First-principles data

GGA-PBEsol run on PtAu2 [P-3m1] finished: volume of the conventional unit cell (Z = 1) = 48.73 Å³
LDA run on BeMnSe2 [I-42d] finished: volume of the conventional unit cell (16 atoms) = 303.0 Å³
r²SCAN run on Na11Bi9 [I4/m] finished: volume of the conventional unit cell (40 atoms) = 1137 Å³
r²SCAN run on Sc8CSe3S3 [R-3m] finished: volume of the conventional unit cell (hexagonal axes, 45 atoms) = 873.0 Å³